| compound | symmetry | lab value | functional | result |
|---|---|---|---|---|
| BPS4 | I222 | density = 1.98 g/cm³ (α, orthorhombic, experimental, not X-ray) | r2SCAN+rVV10 | density 2.17 g/cc; atomization energy per atom 4.05 eV per atom |
| La2NiCrO6 | P-1 | - | DFT-r2SCAN | density 6.91 g/cc; decomposition energy ΔE_d (compound minus competing phases) 3 meV/atom; atomization energy per atom 6.14 eV per atom |
| K2Li3InO4 | P21/c | - | DFT-r2SCAN | density 3.46 g/cc; decomposition energy ΔE_d (compound minus competing phases) 19 meV/atom; atomization energy per atom 3.81 eV per atom |
| Co2(AsO4)Cl | I41/amd | - | r2SCAN+U | density 4.37 g/cc; decomposition energy ΔE_d (compound minus competing phases) 87 meV/atom |
| ScFe6Ge4As2 | P6/mmm | - | DFT-PBE | density 7.46 g/cc; decomposition energy ΔE_d (compound minus competing phases) 84 meV/atom; atomization energy per atom 4.44 eV per atom; density of states at the Fermi level 0.63 per eV per atom |
| Cs2Ti3Te6 | P-31m | - | DFT-r2SCAN | density 5.07 g/cc; decomposition energy ΔE_d (compound minus competing phases) 39 meV/atom; atomization energy per atom 3.64 eV per atom; density of states at the Fermi level 0.44 per eV per atom |
| EuMgGe | Pnma | - | DFT-r2SCAN | density 5.67 g/cc; decomposition energy ΔE_d (compound minus competing phases) -81 meV/atom; atomization energy per atom 3.25 eV per atom; density of states at the Fermi level 0.41 per eV per atom |
| Tl2HfO3 | Cmcm | - | r2SCAN+rVV10 | density 9.65 g/cc; decomposition energy ΔE_d (compound minus competing phases) 159 meV/atom; atomization energy per atom 5.44 eV per atom |
| half-Heusler TiIrSb | F-43m | - | r2SCAN+rVV10 | density 10.49 g/cc; decomposition energy ΔE_d (compound minus competing phases) -221 meV/atom; atomization energy per atom 6.02 eV per atom |
| BiPtSe | P213 | - | DFT-PBEsol | density 11.99 g/cc; density of states at the Fermi level 0.46 per eV per atom |
| YIr4B4 | P42/n | - | DFT-r2SCAN | density 13.07 g/cc; decomposition energy ΔE_d (compound minus competing phases) -22 meV/atom; atomization energy per atom 7.00 eV per atom; density of states at the Fermi level 0.24 per eV per atom |
| CuCrO4 | I-4 | - | DFT-r2SCAN | density 3.53 g/cc; atomization energy per atom 4.51 eV per atom |
| CaMgIn | Pnma | - | DFT-r2SCAN | density 3.61 g/cc; decomposition energy ΔE_d (compound minus competing phases) 6 meV/atom; atomization energy per atom 2.48 eV per atom; density of states at the Fermi level 0.58 per eV per atom |
| ScPo | P63/mmc | - | r2SCAN+rVV10 | density 7.59 g/cc; decomposition energy ΔE_d (compound minus competing phases) 4 meV/atom; atomization energy per atom 4.31 eV per atom; density of states at the Fermi level 0.68 per eV per atom |
| Hf5Mn3Ir2 | R-3m | - | DFT-r2SCAN | density 14.73 g/cc; atomization energy per atom 6.07 eV per atom; density of states at the Fermi level 0.30 per eV per atom |
| CsInF3 | Fm-3m | - | DFT-r2SCAN | density 4.88 g/cc; atomization energy per atom 3.87 eV per atom |
| Bi2SiO5 | Cmcm | - | DFT-r2SCAN | density 7.93 g/cc; decomposition energy ΔE_d (compound minus competing phases) 15 meV/atom; atomization energy per atom 4.91 eV per atom |
| Zr4RhCu | P4/nbm | - | DFT-r2SCAN | density 7.64 g/cc; decomposition energy ΔE_d (compound minus competing phases) -19 meV/atom; atomization energy per atom 5.73 eV per atom; density of states at the Fermi level 0.90 per eV per atom |
| AgAu(CN)2 | Immm | - | DFT-r2SCAN | density 5.77 g/cc; decomposition energy ΔE_d (compound minus competing phases) 402 meV/atom; atomization energy per atom 4.81 eV per atom |
| LiRhSi2O6 | C2/c | - | DFT-r2SCAN | density 4.17 g/cc; decomposition energy ΔE_d (compound minus competing phases) 31 meV/atom; atomization energy per atom 5.71 eV per atom |
| Sc3V2F15 | P2/m | - | r2SCAN+U | density 2.67 g/cc; decomposition energy ΔE_d (compound minus competing phases) 14 meV/atom |
| TiTa4C5 | I4/m | - | DFT-r2SCAN | density 12.64 g/cc; decomposition energy ΔE_d (compound minus competing phases) -2 meV/atom; atomization energy per atom 8.25 eV per atom; density of states at the Fermi level 0.30 per eV per atom |
| NiO2 | Pnnm | - | DFT-r2SCAN | density 5.89 g/cc; atomization energy per atom 4.24 eV per atom; density of states at the Fermi level 0.21 per eV per atom |
| cuprostibite (Cu2Sb) | - | density = 8.339 g/cm³ | DFT-r2SCAN | density 8.53 g/cc; decomposition energy ΔE_d (compound minus competing phases) 31 meV/atom; atomization energy per atom 3.41 eV per atom; density of states at the Fermi level 0.27 per eV per atom |
| K2BH4 | P3m1 | - | r2SCAN+rVV10 | density 1.05 g/cc; decomposition energy ΔE_d (compound minus competing phases) 38 meV/atom; atomization energy per atom 2.86 eV per atom; density of states at the Fermi level 0.13 per eV per atom |
| BaRu2SiAs | I4mm | - | DFT-r2SCAN | density 7.06 g/cc; decomposition energy ΔE_d (compound minus competing phases) 58 meV/atom; atomization energy per atom 5.18 eV per atom; density of states at the Fermi level 0.43 per eV per atom |
| ReCl4 | P2/m | - | r2SCAN+rVV10 | density 4.69 g/cc; atomization energy per atom 3.49 eV per atom |
| BeTlSb | P-6m2 | - | DFT-r2SCAN | density 7.05 g/cc; atomization energy per atom 2.73 eV per atom; density of states at the Fermi level 0.097 per eV per atom |
| Y2CrO4 | Immm | - | r2SCAN+U | density 4.85 g/cc; decomposition energy ΔE_d (compound minus competing phases) 139 meV/atom |
| Lu2SbSe3I3 | Cm | - | rev-vdW-DF2 | density 5.92 g/cc; decomposition energy ΔE_d (compound minus competing phases) 48 meV/atom |
| GaZr2GeTe2 | P-4m2 | - | r2SCAN+rVV10 | density 7.46 g/cc; decomposition energy ΔE_d (compound minus competing phases) 8 meV/atom; atomization energy per atom 4.89 eV per atom; density of states at the Fermi level 0.19 per eV per atom |
| ThOF | P4/nmm | - | DFT-r2SCAN | density 9.44 g/cc; decomposition energy ΔE_d (compound minus competing phases) 216 meV/atom; atomization energy per atom 6.95 eV per atom |